Computed values

Task: estimate the r²SCAN+rVV10+SOC result for 14H polytype of lead diiodide.
Answer: unit cell volume 884.3 Å³, number of atoms in the cell 21 and volume per atom 42.11 Å³

Q: What does r²SCAN give for Hf$_3$ZnSi$_3$ (C2/m)?
A: The conventional cell volume (28 atoms) is 461.2 Å³.

Q: What does r²SCAN+rVV10 give for CeBr$_2$Cl$_6$ (C2/c)?
A: The unit cell volume (Z = 4) is 1136 Å³.

Task: estimate the PBE result for beta-quartz germanium oxide.
Answer: cell volume (Z = 3) 151.5 Å³

Task: estimate the r²SCAN result for Li$_2$ReAl (P4/nmm).
Answer: unit cell volume (Z = 2) 131.1 Å³

Q: What does r²SCAN+rVV10 give for V$_{10}$Ru (C2/m)?
A: The volume of the conventional unit cell is 288.1 Å³ and the number of formula units Z is 2.

Q: What does r²SCAN+rVV10+SOC give for ordered NaTaSe$_{0.5}$S$_{1.5}$ (P3m1)?
A: The cell volume V (8 atoms) is 144.2 Å³ and the volume per atom is 18.03 Å³.

Q: What does optB86b-vdW give for Cr2Zn (I4/mmm) (remark: not the ground state; doubtful)?
A: The unit cell volume (6 atoms) is 73.58 Å³.

Q: What does r²SCAN give for La$_3$Au$_3$Bi$_4$ (I$\bar{4}$3d)?
A: The volume of the conventional unit cell is 1124 Å³ and the number of atoms in the cell is 40.

Task: estimate the r²SCAN result for Rb$_2$GdF$_5$ (Pnma).
Answer: unit-cell volume (Z = 4) 580.8 Å³

Q: What does HSE06 give for In2Ga2AsBi3 (Pmm2)?
A: The volume of the conventional unit cell is 260.6 Å³ and the number of formula units Z is 1.

Q: What does rigid-ion Morse (force field) give for MgCoO2 (P4/mmm) (remark: not the ground state)?
A: The unit cell volume (4 atoms) is 38.15 Å³ and the volume per atom is 9.538 Å³.

Q: What does SevenNet-l3i5 (machine-learned potential) give for L21 Ru$_2$FeSn?
A: The unit-cell volume is 236.1 Å³ and the number of formula units Z is 4.

Task: estimate the r²SCAN result for BaAlSi (P$\bar{6}$m2).
Answer: unit cell volume 83.67 Å³ and number of atoms in the cell 3

Q: What does r²SCAN+rVV10 give for Co$_3$Sb$_4$ (C2/m)?
A: The unit cell volume is 253.5 Å³ and the number of atoms in the cell is 14.

Task: estimate the r²SCAN result for rock-salt chromium mononitride.
Answer: conventional cell volume (Z = 4) 71.12 Å³

Task: estimate the PBEsol result for zinc-blende indium(III) antimonide.
Answer: unit-cell volume 277.6 Å³, number of atoms in the cell 8 and volume per atom 34.70 Å³

Task: estimate the B3LYP result for K$_2$S (dipotassium sulfide) (Fm$\bar{3}$m).
Answer: volume of the unit cell (Z = 4) 421.3 Å³

Q: What does OFR2 give for Th$_2$NBiO (I$\bar{4}$m2)?
A: The volume of the conventional unit cell (Z = 2) is 211.8 Å³.

Q: What does HSE06 give for Na2SnGeCl6 (R3)?
A: The conventional cell volume (hexagonal axes) is 958.8 Å³ and the number of formula units Z is 3.

Task: estimate the LDA result for BaGeN (R$\bar{3}$m).
Answer: volume of the conventional unit cell (hexagonal axes, Z = 6) 417.8 Å³

Q: What does r²SCAN give for Ba$_2$MgB$_6$O$_{12}$ (R$\bar{3}$)?
A: The unit cell volume (hexagonal axes, Z = 3) is 720.7 Å³.

Task: estimate the r²SCAN+rVV10 result for TlCuTe$_2$ (P4/nmm).
Answer: unit cell volume 223.7 Å³, number of formula units Z 2 and volume per atom 27.96 Å³

Q: What does PBEsol give for ScCoC$_2$ (Amm2)?
A: The unit-cell volume (Z = 2) is 81.61 Å³.